Calculated properties

Crystal, Space group, Functional, Result
K2PbP4O12, I-4, r2SCAN, volume of the unit cell 566.2 Å³; number of formula units Z 2
Ga4N3As, Pmm2, GFN1-xTB (tight binding), unit cell volume (Z = 1) 121.7 Å³
Ca4Bi6O13, Amm2, MACE-MPA-0 (machine-learned potential), conventional cell volume (Z = 2) 775.4 Å³; volume per atom 16.86 Å³
AgSb, Fm-3m, PBEsol, unit cell volume (8 atoms) 182.7 Å³; volume per atom 22.84 Å³
ZnGeO3, R32, rigid-ion Morse (force field), cell volume (hexagonal axes) 288.7 Å³; number of atoms in the cell 30; volume per atom 9.623 Å³
MnFe2Co4Ge, I4/mmm, r2SCAN, conventional cell volume 184.3 Å³; number of atoms in the cell 16
Zr24AsO47, P1, r2SCAN, unit-cell volume 857.5 Å³; number of atoms in the cell 72
TiIr5Al4, P4/mmm, r2SCAN, unit cell volume (10 atoms) 137.3 Å³
iron carbide, R-3c, PET-OMat-S (machine-learned potential), "cell volume V (hexagonal axes, 24 atoms) 241.7 Å³; volume per atom 10.07 Å³"
zinc-blende CdTe, F-43m, LDA, unit-cell volume (Z = 4) 263.2 Å³; volume per atom 32.90 Å³
Y2InGa2N5, I4mm, PBEsol, conventional cell volume 245.8 Å³; number of formula units Z 2
KB2NbO6, R-3, N12, cell volume (hexagonal axes) 378.0 Å³; number of atoms in the cell 30